DFT results

DFT-r2SCAN gives Ga2Pd9Zr (P4/mmm) a unit cell volume (Z = 1) of 181.6 Å³. DFT-PBE predicts that CoBC (P-6m2) has a unit-cell volume (Z = 1) of 23.33 Å³ and a volume per atom of 7.777 Å³. r2SCAN+U gives FeMn7NO17 (P1) a unit cell volume (Z = 1) of 275.9 Å³. DFT (LDA) predicts that NbSe2 (P63/mmc) has a unit cell volume (6 atoms) of 120.5 Å³. DFT-r2SCAN predicts that Rh5Ag18GdF36 (C2/m) has a volume of the conventional unit cell of 1697 Å³ and a number of formula units Z of 2. MS1 gives AlFeMnMo (P4mm) a conventional cell volume (4 atoms) of 49.96 Å³ and a volume per atom of 12.49 Å³. HSE06+D3(BJ) gives VS2 (P63mc) (remark: doubtful) a conventional cell volume of 100.7 Å³ and a number of formula units Z of 2. PET-OMat-S (machine-learned potential) predicts that InBr (Fm-3m) has a volume of the unit cell of 301.1 Å³ and a number of formula units Z of 4. r2SCAN+rVV10 predicts that BiCs3Se4 (P212121) has a unit cell volume (Z = 4) of 1292 Å³. DFT-HSE06 predicts that Zn3ZrHfSc (I4/mmm) has a volume of the conventional unit cell of 441.7 Å³ and a number of formula units Z of 4. r2SCAN+rVV10 predicts that CuAuTe4 (P2/c) has a unit cell volume of 320.2 Å³, a number of formula units Z of 2 and a volume per atom of 26.68 Å³. DFT-r2SCAN predicts that TaW5Mo4 (P4/mmm) has a cell volume V of 160.5 Å³, a number of atoms in the cell of 10 and a volume per atom of 16.05 Å³. DFT-r2SCAN predicts that MoTi3C3N (R3m) has a unit cell volume (hexagonal axes, Z = 3) of 239.9 Å³ and a volume per atom of 9.996 Å³. SevenNet-0 (machine-learned potential) gives TaTiVCu (Ama2) a volume of the unit cell of 243.9 Å³ and a number of atoms in the cell of 16. TM gives Sn3TiC4 (P3m1) a cell volume V of 121.8 Å³ and a number of formula units Z of 1. r2SCAN+rVV10 gives Sn2Ag2Ca3As4 (P-3m1) a unit cell volume of 277.6 Å³ and a number of atoms in the cell of 11. DFT-r2SCAN gives Cu2BiGdO2Se2 (P4mm) a conventional cell volume of 135.8 Å³, a number of formula units Z of 1 and a volume per atom of 16.98 Å³. DFT-PBE gives Ni2Li3SbO6 (C2/m) a cell volume of 231.6 Å³ and a number of atoms in the cell of 24. SevenNet-l3i5 (machine-learned potential) gives CdBa2H6 (I4/mmm) a unit cell volume (Z = 2) of 272.9 Å³ and a volume per atom of 15.16 Å³. DFT (LDA) gives Ni2PtMn (P4/mmm) a cell volume (Z = 1) of 46.71 Å³. r2SCAN+SOC gives Cu2AgHf3 (P4/mmm) a cell volume (Z = 1) of 105.3 Å³. DFT-PBEsol gives SrMgGa4 (P-6m2) a unit cell volume (Z = 1) of 123.6 Å³. r2SCAN+rVV10 predicts that Be2ZnSe3 (P42/mmc) has a cell volume V (Z = 2) of 226.9 Å³ and a volume per atom of 18.91 Å³. BEEF-vdW gives B2 MgAg (Pm-3m) a unit-cell volume of 38.30 Å³ and a number of atoms in the cell of 2.